Na2H(BH4) (Pc) by r2SCAN -> magnetic moment per formula unit 0.00 μB
monoclinic GaAl2Cr6C3 (C2/m, No. 12) by PBEsol+SOC (remark: another spin order may be lower) -> magnetic moment per formula unit 3.97 μB
tetragonal Au4V (I4/m, No. 87) by r2SCAN (remark: other calculations of this phase find no net moment) -> magnetic moment per formula unit 2.24 μB
Cs2KNpF6 (R-3m) by r2SCAN+U -> magnetic moment per formula unit 4.0 μB
triclinic V6Fe4Mg3O24 (P-1, No. 2) by r2SCAN+U -> magnetic moment per formula unit 0.00 μB
rhombohedral Sc3CuGeS7 (R-3, No. 148) by r2SCAN -> magnetic moment per formula unit 0.00 μB
tetragonal NiFe2W (I-4m2, No. 119) by optB86b-vdW -> magnetic moment per formula unit 2.74 μB
orthorhombic ZrCu2O3 (Pnna, No. 52) by r2SCAN -> magnetic moment per formula unit 0.00 μB
RbPrCdSe3 (Cmcm) by r2SCAN+rVV10 (remark: 4f moments left out) -> magnetic moment per formula unit 0.00 μB
RbAcS2 (R-3m) by r2SCAN+rVV10 -> magnetic moment per formula unit 0.00 μB
monoclinic SnZnCu2TeSe3 (Cm, No. 8) by r2SCAN -> magnetic moment per formula unit 0.00 μB
BiVCl6 (R-3) by AM05 (remark: another spin order may be lower) -> magnetic moment per formula unit 2.0 μB
LiHfAl6 (P4/mmm) by r2SCAN -> magnetic moment per formula unit 0.00 μB
monoclinic Nb3Li2O3 (Cm, No. 8) by r2SCAN -> magnetic moment per formula unit 0.00 μB
tetragonal OsCoLiO4 (P4122, No. 91) by r2SCAN (remark: another spin order may be lower) -> magnetic moment per formula unit 3.07 μB
MnSnNSb (P3m1) by RPBE (remark: another spin order may be lower) -> magnetic moment per formula unit 3.01 μB
tetragonal W2Ta3 (I4/mmm, No. 139) by r2SCAN+rVV10 -> magnetic moment per formula unit 0.00 μB
tetragonal ZrFe2Ge2 (I4/mmm, No. 139) by PBEsol (remark: doubtful; other calculations of this phase find no net moment) -> magnetic moment per formula unit 2.00 μB
trigonal Sc2CoCuO5 (P3m1, No. 156) by r2SCAN+U (remark: the magnetic order is undecided) -> magnetic moment per formula unit 0.00 μB
LiLa6Al3Se14 (P3) by r2SCAN -> magnetic moment per formula unit 0.00 μB
orthorhombic TaSb (Pnma, No. 62) by r2SCAN -> magnetic moment per formula unit 0.00 μB
orthorhombic Al5CoMn (Cmcm, No. 63) by r2SCAN -> magnetic moment per formula unit 0.00 μB
monoclinic V2La2N3 (C2/m, No. 12) by r2SCAN -> magnetic moment per formula unit 0.00 μB
orthorhombic FeCa4N4 (Ibca, No. 73) by r2SCAN -> magnetic moment per formula unit 0.00 μB
Ra2LaTaO6 (I4/m) by HSE06 -> magnetic moment per formula unit 0.00 μB
ZnMoO4 (P-43m) by r2SCAN+D4 -> magnetic moment per formula unit 0.00 μB
monoclinic UHg3Se2F6 (C2/m, No. 12) by r2SCAN+rVV10 -> magnetic moment per formula unit 0.00 μB
tetragonal Pd2TeS (P-4m2, No. 115) by r2SCAN -> magnetic moment per formula unit 0.00 μB
MoMnIrGe (F-43m) by PBEsol+SOC (remark: doubtful) -> magnetic moment per formula unit 2.12 μB
cubic AgRhSr2 (Fm-3m, No. 225) by r2SCAN -> magnetic moment per formula unit 0.00 μB
monoclinic V2O3F3 (C2, No. 5) by r2SCAN+U -> magnetic moment per formula unit 0.00 μB
Ni8MgMn3Sn4 (Pm-3m) by PBEsol (remark: another spin order may be lower) -> magnetic moment per formula unit 11.95 μB